Simulation summary

Ba2MnCu2O5 (barium manganese copper oxide) (space group Cmmm) was studied in PBE+U (remark: another spin order may be lower), where its magnetic moment per formula unit equals 5.0 μB.